First-principles data

Within r2SCAN, cubic perovskite Cl3CsYb (Pm-3m) (remark: doubtful) is found to have a static permittivity of 10.
Hf3Ga2 (P4/mbm) was studied in r2SCAN+SOC (remark: doubtful: it includes the strain energy of another functional's geometry), where its energy of formation equals -0.5 eV per atom.
Within r2SCAN+rVV10, monoclinic La6PS2Te3 (C2/m) (remark: metallic, and in good metals electrons carry most of the heat) is found to have a bulk over shear modulus of 1.84, a longitudinal sound speed of 4.44 km/s, a transverse sound speed of 2.49 km/s, a mean sound speed of 2.77 km/s, a Debye temperature of 267 K and a minimum lattice thermal conductivity of 0.55 W/(m K).
Holes in the valence band of double perovskite Ba2NbO6Y was studied in HSE06 + SOC, where its Seebeck coefficient at 600 K (doping 1e+18 per cm³) equals 814 μV/K, its Seebeck coefficient at 600 K (doping 1e+19 per cm³) equals 616 μV/K, its Seebeck coefficient at 600 K (doping 1e+20 per cm³) equals 418 μV/K and its Seebeck coefficient at 600 K (doping 1e+21 per cm³) equals 221 μV/K.
monoclinic BCo2Nb (P21/c) (wavelength: 920, thickness: 10) was studied in PBEsol, where its least plasma energy over polarisations equals 2.05 eV, its ratio of the second-greatest to the greatest of the three principal plasma energies equals 0.81, its reflectance at 920 nm equals 61 %, its plasmonic quality −ε1/ε2 at 920 nm equals 0.00, its lightness L* equals 80 and its redness a* equals -1.
triclinic Ba2F18Zn7 (P-1) was studied in r2SCAN, where its rms displacement along one axis at 0 K (Ba) equals 0.040 Å, its rms displacement along one axis at 0 K (Zn) equals 0.043 Å and its rms displacement along one axis at 0 K (F) equals 0.064 Å.
Cu2NiSn (Fm-3m) was studied in vdW-DF2, where its net moment equals 0.0 μB per atom.
orthorhombic IrMg2O16Pt2Ru3 (Imm2) was studied in r2SCAN, where its bulk modulus equals 222 GPa.